Computed values

r2SCAN gives HoNbO4 (holmium niobate) (C2/c, no. 15) a rms displacement along one axis at 298 K (Ho) of 0.064 Å, a rms displacement along one axis at 298 K (Nb) of 0.062 Å and a rms displacement along one axis at 298 K (O) of 0.081 Å. r2SCAN predicts that Cl3La3O6U (P63/m, no. 176) has a rms displacement along one axis at 298 K (La) of 0.081 Å, a rms displacement along one axis at 298 K (U) of 0.069 Å, a rms displacement along one axis at 298 K (O) of 0.091 Å and a rms displacement along one axis at 298 K (Cl) of 0.109 Å. r2SCAN gives Cu6Eu2P5 (I4/mmm, no. 139) a rms displacement along one axis at 298 K (Eu) of 0.079 Å, a rms displacement along one axis at 298 K (Cu) of 0.111 Å and a rms displacement along one axis at 298 K (P) of 0.084 Å. r2SCAN gives holmium gallium garnet (Ho3Ga5O12) a rms displacement along one axis at 298 K (Ho) of 0.062 Å, a rms displacement along one axis at 298 K (Ga) of 0.061 Å and a rms displacement along one axis at 298 K (O) of 0.070 Å. r2SCAN gives La2OS2 (Pnma) a rms displacement along one axis at 298 K (La) of 0.087 Å, a rms displacement along one axis at 298 K (O) of 0.089 Å and a rms displacement along one axis at 298 K (S) of 0.099 Å. r²SCAN+rVV10 predicts that AgCrP2S6 (silver chromium thiophosphate) (P2/c, no. 13) has a rms displacement along one axis at 298 K (Ag) of 0.193 Å, a rms displacement along one axis at 298 K (Cr) of 0.094 Å, a rms displacement along one axis at 298 K (P) of 0.098 Å and a rms displacement along one axis at 298 K (S) of 0.113 Å. r²SCAN+U predicts that MnP2O6 (manganese(II) metaphosphate) (C2/c, no. 15) has a rms displacement along one axis at 298 K (Mn) of 0.094 Å, a rms displacement along one axis at 298 K (P) of 0.089 Å and a rms displacement along one axis at 298 K (O) of 0.125 Å. r2SCAN gives Ga3Ti2Zr3 (P63/mcm, no. 193) a rms displacement along one axis at 298 K (Zr) of 0.071 Å, a rms displacement along one axis at 298 K (Ti) of 0.074 Å and a rms displacement along one axis at 298 K (Ga) of 0.079 Å. r2SCAN predicts that Ni2SbSnTi2 (I-42d, no. 122) has a rms displacement along one axis at 298 K (Ti) of 0.072 Å, a rms displacement along one axis at 298 K (Ni) of 0.072 Å, a rms displacement along one axis at 298 K (Sn) of 0.068 Å and a rms displacement along one axis at 298 K (Sb) of 0.067 Å. r2SCAN gives Mg2Sb2Zn (P3m1, no. 156) a rms displacement along one axis at 298 K (Mg) of 0.149 Å, a rms displacement along one axis at 298 K (Zn) of 0.145 Å and a rms displacement along one axis at 298 K (Sb) of 0.131 Å. r2SCAN gives Ba2O8Sn3 (C2/m, no. 12) a rms displacement along one axis at 298 K (Ba) of 0.086 Å, a rms displacement along one axis at 298 K (Sn) of 0.070 Å and a rms displacement along one axis at 298 K (O) of 0.089 Å. r2SCAN gives AsMgO5V (P212121, no. 19) a rms displacement along one axis at 298 K (Mg) of 0.119 Å, a rms displacement along one axis at 298 K (V) of 0.075 Å, a rms displacement along one axis at 298 K (As) of 0.082 Å and a rms displacement along one axis at 298 K (O) of 0.106 Å.